First-principles data

Ti₃Cu₄Si₂ (titanium copper silicide) (space group P-62m); r²SCAN+SOC; cell volume (9 atoms) 121.5 Å³
ZnAl₂O₄ spinel; rigid-ion Morse (force field); cell volume 522.0 Å³; number of formula units Z 8; volume per atom 9.322 Å³
intermetallic Ni₁₃Al₂ (space group P-1); r²SCAN; cell volume 161.7 Å³; number of atoms in the cell 15; volume per atom 10.78 Å³
Ag2GeS3 (space group Cmc21); r²SCAN; cell volume 535.2 Å³; number of atoms in the cell 24
intermetallic Ru₃Rh (space group Pmm2); MACE-MPA-0 (machine-learned potential); cell volume (4 atoms) 55.56 Å³; volume per atom 13.89 Å³
wurtzite InP (space group P6₃mc); PBE; cell volume 105.1 Å³; number of formula units Z 2
intermetallic AcNi₄Pb (space group Cmmm); r²SCAN; cell volume (12 atoms) 204.6 Å³; volume per atom 17.05 Å³
davemaoite (CaSiO₃) (space group Pm-3m); PET-OMat-S (machine-learned potential); cell volume 46.94 Å³; number of atoms in the cell 5; volume per atom 9.388 Å³
AgCo₂SeCl₃ (space group P-4m2); r²SCAN; cell volume 162.7 Å³; number of atoms in the cell 7
As4Te5Se (space group Cm); r²SCAN+rVV10; cell volume 552.2 Å³; number of formula units Z 2; volume per atom 27.61 Å³
Ba₃In₂Te₆ (barium indium telluride) (space group C2/c); r²SCAN+rVV10; cell volume 1699 Å³; number of formula units Z 4
intermetallic Fe₃Co₂Pd (space group P4/mmm); PBEsol; cell volume 70.45 Å³; number of formula units Z 1; volume per atom 11.74 Å³